Simulation summary

[r2SCAN] orthorhombic Co5Si4Y2 [Fmmm]: E_form = -0.6 eV atom⁻¹
[r2SCAN] cubic Ca4N12P6S [I-43m]: E_form = -1.2 eV atom⁻¹